When CSc₂SiSnTh₂ [C2/m] is calculated with r2SCAN, the volume of the conventional unit cell (Z = 4) is 642.0 Å³ and the volume per atom is 22.93 Å³.
When F₄NaNi [P2₁/c] is calculated with r2SCAN+rVV10, the volume of the conventional unit cell (12 atoms) is 139.3 Å³.